First-principles data

compound & method & remark & ΔEv (bottom layer relative to the top layer) [eV] \\
\hline
2D heterostructure PtSSe/WSSe & r2SCAN+rVV10 with HSE06 band edges & this method failed a lab check: barrier for holes & 0.743 \\